When CsCl-type HfRu is calculated with r2SCAN+rVV10, the net magnetic moment per formula unit is 0.00 μB.
When Rb3NiO3 (space group C2/m) is calculated with r2SCAN+U, the net magnetic moment per formula unit is 0.00 μB.
When Sc6RuAs2 (space group No. 189) is calculated with r²SCAN, the net magnetic moment per formula unit is 0.84 μB.
When Hf2TcOs (space group No. 225) is calculated with r²SCAN, the net magnetic moment per formula unit is 0.00 μB.
When MnSb4SeS6 (space group No. 12) is calculated with r2SCAN+rVV10, the net magnetic moment per formula unit is 0.00 μB.
We ran HSE06 on BaIrSbO6 (space group No. 149) (remark: other calculations of this phase find no net moment) and found that its net magnetic moment per formula unit is 2.00 μB.
When Ag2PbTe2 (space group No. 164) is calculated with r²SCAN, the net magnetic moment per formula unit is 0.00 μB.
When LaBi3Te6 (space group No. 160) is calculated with r²SCAN, the net magnetic moment per formula unit is 0.00 μB.
When CsTi(SO4)2 (space group No. 2) is calculated with r2SCAN+U, the net magnetic moment per formula unit is 1.00 μB.
We ran r2SCAN+rVV10 on hexagonal LaBr3 (space group No. 176) and found that its net magnetic moment per formula unit is 0.00 μB.
We ran r²SCAN on EuMn2B6 (space group No. 71) and found that its net magnetic moment per formula unit is 0.00 μB.
We ran r²SCAN on LiNiCr3S6 (space group No. 146) (remark: the magnetic order is undecided) and found that its net magnetic moment per formula unit is 1.00 μB.
We ran r2SCAN+rVV10 on Be3As2 (space group No. 224) and found that its net magnetic moment per formula unit is 0.00 μB.
When TiVCoAl (space group No. 216) is calculated with PBEsol, the net magnetic moment per formula unit is 3.0 μB.
We ran r²SCAN on BiSbO3 (space group No. 18) and found that its net magnetic moment per formula unit is 0.00 μB.
When La2CoCuAu (space group No. 63) is calculated with r²SCAN, the net magnetic moment per formula unit is 1.04 μB.
When AgPdMn2As2 (space group No. 115) is calculated with PBE (remark: not the ground state), the net magnetic moment per formula unit is 8.21 μB.
When BaSrY26Zn5S23 (space group No. 123) is calculated with r²SCAN, the net magnetic moment per formula unit is 0.00 μB.
We ran r2SCAN+rVV10 on Bi7IrAs8S24 (space group No. 1) and found that its net magnetic moment per formula unit is 0.00 μB.
We ran r2SCAN+rVV10 on NbO2I (space group No. 40) and found that its net magnetic moment per formula unit is 0.00 μB.
When Ti3IrO (space group No. 140) is calculated with r²SCAN, the net magnetic moment per formula unit is 0.00 μB.
We ran r2SCAN+rVV10 on RhNi3Cu4 (space group I4/mmm) (remark: another spin order may be lower) and found that its net magnetic moment per formula unit is 2.17 μB.
When Hf2FeIn (space group No. 123) is calculated with r²SCAN, the net magnetic moment per formula unit is 0.97 μB.
When RbCu2As4 (space group No. 64) is calculated with r2SCAN+rVV10, the net magnetic moment per formula unit is 0.00 μB.